CeIrIn5 by measurement -> Sommerfeld coefficient 721 mJ/(mol K²)
UPd2Al3 (hexagonal) by measurement -> Sommerfeld coefficient 115.2 mJ/(mol K²)
URu2Si2 (I4/mmm, ThCr2Si2 type, fit above the 17.5 K hidden-order transition) by measurement -> Sommerfeld coefficient 180 mJ/(mol K²)
Pt by measurement -> Sommerfeld coefficient 6.82 mJ/(mol K²)
Hf0.5Zr0.5V2 by measurement -> Sommerfeld coefficient 84.9 mJ/(mol K²)
Ho (approximate) by measurement -> Sommerfeld coefficient 2 mJ/(mol K²)
CeB6 by measurement -> Sommerfeld coefficient 300.3 mJ/(mol K²)
In by measurement -> Sommerfeld coefficient 1.69 mJ/(mol K²)
Ba0.6K0.4BiO3 (normal state, above Tc) by measurement -> Sommerfeld coefficient 1.5 mJ/(mol K²)
Na (bcc) by measurement -> Sommerfeld coefficient 1.4 mJ/(mol K²)
C36K by measurement -> Sommerfeld coefficient 6.99 mJ/(mol K²)
Cu1.8Mo6S8 (Chevrel) by measurement -> Sommerfeld coefficient 63 mJ/(mol K²)
Cd by measurement -> Sommerfeld coefficient 0.69 mJ/(mol K²)
Pt0.565Ni0.435 (polycrystal, disordered fcc, disordered) by measurement -> Sommerfeld coefficient 14.61 mJ/(mol K²)
UPt3 (approximate; heavy-fermion state at low temperature) by measurement -> Sommerfeld coefficient 400 mJ/(mol K²)
TaNb2HfZrTi (Im-3m, polycrystal, bcc) by measurement -> Sommerfeld coefficient 44.52 mJ/(mol K²)